Calculated properties

r2SCAN meta-GGA predicts that MgZnS₂ (space group Pmc2₁) has a m_h* along a of 1.5 m_0, a c-axis hole mass m_h,c of 1.6 m_0 and a hole effective mass along [010] of 2.0 m_0.